First-principles data

formula	symmetry	method	CBM effective mass [mₑ]
LiFr₂As	#63	r²SCAN+rVV10	0.16